Simulation summary

r2SCAN predicts that SrCoSeO6 (No. 149) has a magnetic moment per atom of 0.11 Bohr magnetons per atom. r2SCAN gives Sc2CuS (Cmcm) a magnetic moment per atom of 0.00 Bohr magnetons per atom.